r²SCAN run on double perovskite La2ZnIrO6 (remark: the magnetic order is undecided) finished: total magnetic moment per atom = 0.10 μ_B/atom
AM05 run on LaCoNb2O7Br in P4/mmm, under biaxial strain of -0.75% in the (001) plane finished: total magnetic moment per atom = 0.25 μ_B/atom
r²SCAN run on MgRhSn2 in P4_2/mnm finished: total magnetic moment per atom = 0.00 μ_B/atom
r²SCAN run on ZnAl2SnSb4 in I-4 finished: total magnetic moment per atom = 0.00 μ_B/atom
r2SCAN+rVV10 run on CsCeS2 in R-3m finished: total magnetic moment per atom = 0.25 μ_B/atom
GGA-PBEsol run on triclinic CuWO4 in P-1 (remark: in its own antiferromagnetic order) finished: total magnetic moment per atom = 0.00 μ_B/atom
r2SCAN+U+rVV10 run on CsK2MnCl8 in P2/m finished: total magnetic moment per atom = 0.00 μ_B/atom
MS-PBEl run on Au2CrO2 in P-3m1, under biaxial strain of +0.5% in the (0001) plane (remark: doubtful: the k-mesh, or the interpolation on it, may be too coarse) finished: total magnetic moment per atom = 0.54 μ_B/atom
r²SCAN run on RuSiP3O11 in R-3c finished: total magnetic moment per atom = 0.00 μ_B/atom
LDA+SOC run on CrCo2Ge in Fm-3m, (110) surface, 4.0 Å film finished: total magnetic moment per atom = 0.53 μ_B/atom
r²SCAN run on Ca6As2NS in P2_1/c finished: total magnetic moment per atom = 0.10 μ_B/atom
r²SCAN run on Mg3CdO4 in Pmn2_1 finished: total magnetic moment per atom = 0.00 μ_B/atom
LDA run on Cr3WSb8 in P422, under biaxial strain of -2.4% in the (110) plane finished: total magnetic moment per atom = 0.60 μ_B/atom
r2SCAN+rVV10 run on Ag2CuAsSe2S2 in Pmn2_1 finished: total magnetic moment per atom = 0.00 μ_B/atom
SOGGA run on Fe6BSi2 in P-62m finished: total magnetic moment per atom = 1.33 μ_B/atom
r²SCAN run on LiZr2S3 in P6_322 finished: total magnetic moment per atom = 0.00 μ_B/atom
r²SCAN run on MnPbO3 in R-3 finished: total magnetic moment per atom = 0.00 μ_B/atom
r2SCAN+rVV10 run on AgGe2Te3 in P-1 finished: total magnetic moment per atom = 0.00 μ_B/atom
r²SCAN run on Tc2OsN in P-6m2 finished: total magnetic moment per atom = 0.00 μ_B/atom
r²SCAN run on La3Al11 in Immm finished: total magnetic moment per atom = 0.00 μ_B/atom
r²SCAN run on Pt10NiPd in Cm (remark: doubtful) finished: total magnetic moment per atom = 0.16 μ_B/atom
r²SCAN run on GaCr3S5 in P1 finished: total magnetic moment per atom = 0.33 μ_B/atom
r²SCAN run on CoPtF6 in R-3 finished: total magnetic moment per atom = 0.38 μ_B/atom
r²SCAN run on BaNdV2O5 in P4/mmm (remark: doubtful: the run may have ended in a false, metastable or unconverged electronic or spin state) finished: total magnetic moment per atom = 0.85 μ_B/atom